Computed values

compound, symmetry, functional, result
EuPtIn4, Cmcm, r2SCAN, maximum local spin magnetic moment μ_spin within a sphere 6.84 μB
Ac2BiIrO8, P-1, r2SCAN, maximum local spin magnetic moment μ_spin within a sphere 0.81 μB
GdOsB4, "Pbam, #55", r2SCAN, maximum local spin magnetic moment μ_spin within a sphere 6.93 μB; total energy of the lowest non-AM ordering minus that of the lowest AM ordering -2.9 meV per magnetic atom
RhAs2O6, "C2/m, #12", r2SCAN, maximum local spin magnetic moment μ_spin within a sphere 0.71 μB
ScVAu4, "P4/mmm, #123", r2SCAN, maximum local spin magnetic moment μ_spin within a sphere 2.25 μB
ScCoNiIn, "F-43m, #216", r2SCAN, maximum local spin magnetic moment μ_spin within a sphere 1.55 μB
TaMn2Pd8, "C2/m, #12", r2SCAN, maximum local spin magnetic moment μ_spin within a sphere 4.14 μB
Cs2NbCl4F2, "I4/mmm, #139", r2SCAN+rVV10, maximum local spin magnetic moment μ_spin within a sphere 0.41 μB